Computed values

Q: What does PET-OMat-S (machine-learned potential) give for GaIn₂AsP₂ [Cc]?
A: The volume of the conventional unit cell is 609.3 Å³ and the number of formula units Z is 4.

Q: What does r²SCAN give for CeSrN₂ [P4/mmm]?
A: The cell volume V (Z = 1) is 67.80 Å³ and the volume per atom is 16.95 Å³.